We ran DFT (PBE) on RuRhAl2 (P4/mmm) (1 + 1 superlattice) and found that its mean atomic volume is 13.5 Å³ per atom.

When half-Heusler NiSbTb (F-43m) is calculated with DFT (PBEsol), the max. atomic spin moment m_s is 5.899 Bohr magnetons.

When MgCdGe2O6 (R3) is calculated with SCAN (remark: doubtful: it includes the strain energy of another functional's geometry), the ΔH_f is -2.02 eV atom⁻¹.

We ran r2SCAN meta-GGA on Bi2Li3Nd (P-3m1) (remark: 4f moments left out) and found that its total magnetic moment per atom is 0.00 μB/atom.